DFT results

compound, symmetry, method, result
ThAgSn2, P4/mmm, r²SCAN, conventional cell volume (Z = 1) 101.1 Å³
yttrium nickelate, P6_3cm, r2SCAN+U, cell volume V (30 atoms) 364.5 Å³
ordered Fe3Si0.25Ge0.75, Pm-3m, PBEsol, conventional cell volume (16 atoms) 176.5 Å³
NbReSi2, Pbam, r²SCAN, cell volume V (Z = 12) 707.0 Å³
Th3Ga2, P4/mbm, r²SCAN, cell volume V 272.2 Å³; number of formula units Z 2
Ba2LaTh2Sb3S2, I4/mmm, r2SCAN+rVV10, cell volume 648.4 Å³; number of atoms in the cell 20
CaMgP2Se6, R3, HSE06+D3, cell volume (hexagonal axes) 716.7 Å³; number of atoms in the cell 30; volume per atom 23.89 Å³
In5As4Sb, I-4, WC, cell volume V 598.5 Å³; number of formula units Z 2